DFT results

At the r²SCAN+rVV10 with HSE06 band edges level, NaBr(100) on AlSb(110) shows a valence band step from AlSb to NaBr of -3.14 eV and a conduction band step from AlSb to NaBr of 0.642 eV.

At the r²SCAN+rVV10 with HSE06 band edges level, trigonal SiO2(01-11) on BeS(110) shows a valence band step from BeS to SiO2 of -2.79 eV and a conduction band step from BeS to SiO2 of 0.991 eV.

At the r²SCAN+rVV10 with HSE06 band edges level, P-1 HfZrO4(001) [baddeleyite (001)] on P4/nmm Ba2OTe(001) shows a valence band step from Ba2OTe to HfZrO4 of -2.64 eV and a conduction band step from Ba2OTe to HfZrO4 of 0.312 eV.

At the r²SCAN+rVV10 with HSE06 band edges level, BaTe(100) on PbBr2(100) shows a valence band step from PbBr2 to BaTe of 1.79 eV and a conduction band step from PbBr2 to BaTe of 0.324 eV.

According to r²SCAN+rVV10 with HSE06 band edges, KAs(010) on InGaZnO4(11-20) has a valence band step from InGaZnO4 to KAs of 2.93 eV and a conduction band step from InGaZnO4 to KAs of 1.29 eV.

At the r²SCAN+rVV10 with HSE06 band edges level, F-43m BAs(111)B on Cmcm BaZnOS(110) shows a valence band step from BaZnOS to BAs of 1.82 eV and a conduction band step from BaZnOS to BAs of 0.19 eV.

According to r²SCAN+rVV10 with dielectric-dependent hybrid r²SCAN band edges, CdTe(100) on InSb(100), lattice match 2 has a valence band step from InSb to CdTe of -0.62 eV. Experiment gives the interface of InSb with CdTe a valence band offset of 0.87 eV (InSb's edge is the higher).

According to r²SCAN+rVV10 with HSE06 band edges, Ba2ZnO3(001) on monoclinic Ga2O3(100) has a valence band step from Ga2O3 to Ba2ZnO3 of 1.11 eV and a conduction band step from Ga2O3 to Ba2ZnO3 of 1.41 eV.

According to r²SCAN+rVV10 with HSE06 band edges, InP(100) on KAuO2(010) has a valence band step from KAuO2 to InP of 1.80 eV and a conduction band step from KAuO2 to InP of 0.284 eV.

According to r²SCAN+rVV10 with HSE06 band edges, WS2(0001) on OsAs2(001) has a valence band step from OsAs2 to WS2 of -0.161 eV and a conduction band step from OsAs2 to WS2 of 0.0887 eV.

At the r²SCAN+rVV10 with HSE06 band edges level, P21/c Ba3P14(010) on P63/mmc MoSe2(0001), fit 2 shows a valence band step from MoSe2 to Ba3P14 of -0.528 eV and a conduction band step from MoSe2 to Ba3P14 of 0.505 eV.

At the r²SCAN+rVV10 with HSE06 band edges level, BeTe(110) on CrN(100) shows a valence band step from CrN to BeTe of -0.76 eV and a conduction band step from CrN to BeTe of 0.01 eV.

At the r²SCAN+rVV10 with HSE06 band edges level, HgCdTe2(001) [zincblende (100)] on AgI(100) (remark: not checked against measurements) shows a valence band step from AgI to HgCdTe2 of 0.30 eV and a conduction band step from AgI to HgCdTe2 of -1.55 eV.

At the r²SCAN+rVV10 with dielectric-dependent hybrid r²SCAN band edges level, AlAs(100) on ZnSiAs2(100), lattice match 4 (remark: not checked against measurements) shows a valence band step from ZnSiAs2 to AlAs of -0.50 eV and a conduction band step from ZnSiAs2 to AlAs of -0.03 eV.

At the r²SCAN+rVV10 with HSE06 band edges level, ZnIn2Se4(100) on KMnF3(100) shows a valence band step from KMnF3 to ZnIn2Se4 of -0.792 eV and a conduction band step from KMnF3 to ZnIn2Se4 of -4.05 eV.

According to r²SCAN+rVV10 with HSE06 band edges, GaP(110) on BaCO3(001), lattice match 2 has a valence band step from BaCO3 to GaP of 0.256 eV and a conduction band step from BaCO3 to GaP of -3.80 eV.

At the r²SCAN+rVV10 with HSE06 band edges level, FeAs2(010) on Ag2O3(010) shows a valence band step from Ag2O3 to FeAs2 of 0.53 eV and a conduction band step from Ag2O3 to FeAs2 of 0.15 eV.

At the r²SCAN+rVV10 with HSE06 band edges level, Ba3In2O6(001) on SiC(110) (F-43m) shows a valence band step from SiC to Ba3In2O6 of -1.05 eV and a conduction band step from SiC to Ba3In2O6 of -1.16 eV.

According to r²SCAN+rVV10 with HSE06 band edges, Bi2O2Se(101) on YCuS2(100) has a valence band step from YCuS2 to Bi2O2Se of -0.550 eV and a conduction band step from YCuS2 to Bi2O2Se of -2.25 eV.

According to r²SCAN+rVV10 with HSE06 band edges, SnO2(100) on Ca2Sn(100) has a valence band step from Ca2Sn to SnO2 of -2.88 eV and a conduction band step from Ca2Sn to SnO2 of -0.40 eV.

According to r²SCAN+rVV10 with HSE06 band edges, ZnAl2O4(110) on Si3Ge(112) [diamond structure (110)] has a valence band step from Si3Ge to ZnAl2O4 of -3.72 eV and a conduction band step from Si3Ge to ZnAl2O4 of 1.49 eV.

According to r²SCAN+rVV10 with HSE06 band edges, zinc-blende BN(100) on KMgF3(100) has a valence band step from KMgF3 to BN of 4.72 eV and a conduction band step from KMgF3 to BN of 0.718 eV.

According to r²SCAN+rVV10 with HSE06 band edges, C2/c Y2SiO5(10-1) on I41/amd HfSiO4(100) has a valence band step from HfSiO4 to Y2SiO5 of 0.35 eV and a conduction band step from HfSiO4 to Y2SiO5 of -0.38 eV.

At the r²SCAN+rVV10 with HSE06 band edges level, P4/nmm SrHBr(001) on Fd-3m Si(100) shows a valence band step from Si to SrHBr of -2.41 eV and a conduction band step from Si to SrHBr of 1.25 eV.

According to r²SCAN+rVV10 with HSE06 band edges, GaAs(111)B on MgO2H2(0001) has a valence band step from MgO2H2 to GaAs of 4.24 eV and a conduction band step from MgO2H2 to GaAs of -1.00 eV.

According to r²SCAN+rVV10 with HSE06 band edges, Ge4As2Te7(0001) on RbHoSe2(0001) (remark: 4f levels left out) has a valence band step from RbHoSe2 to Ge4As2Te7 of -0.343 eV.

According to r²SCAN+rVV10 with HSE06 band edges, Sr2NBr(10-11) on MgF2(100) has a valence band step from MgF2 to Sr2NBr of 7.42 eV and a conduction band step from MgF2 to Sr2NBr of 0.67 eV.

According to r²SCAN+rVV10 with HSE06 band edges, I-42d AgAlTe2(110) on P21/m In6S7(001) has a valence band step from In6S7 to AgAlTe2 of 0.06 eV and a conduction band step from In6S7 to AgAlTe2 of 1.32 eV.

According to r²SCAN+rVV10 with HSE06 band edges, CuInSe2(103) on CuGaSe2(103), lattice match 3 (remark: not checked against measurements) has a valence band step from CuGaSe2 to CuInSe2 of 0.02 eV and a conduction band step from CuGaSe2 to CuInSe2 of -0.60 eV.

According to r²SCAN+rVV10 with dielectric-dependent hybrid r²SCAN band edges, GaAs(110) on CuBr(110) (remark: not checked against measurements) has a valence band step from CuBr to GaAs of 0.79 eV and a conduction band step from CuBr to GaAs of -0.53 eV. In experiments on the interface of GaAs with CuBr, the valence band offset is 0.85 eV (in size, photoemission) and the conduction band offset is 0.74 eV (CuBr's edge is the higher, photoemission).

According to r²SCAN+rVV10 with HSE06 band edges, ilmenite-type CaSnO3(10-14) on CuGaSe2(110), lattice match 2 has a valence band step from CuGaSe2 to CaSnO3 of -2.85 eV and a conduction band step from CuGaSe2 to CaSnO3 of 0.589 eV.

At the r²SCAN+rVV10 level, AgAlTe2(110) on InAs(110) (remark: not checked against measurements) shows a valence band step from InAs to AgAlTe2 of -0.05 eV and a conduction band step from InAs to AgAlTe2 of 1.50 eV.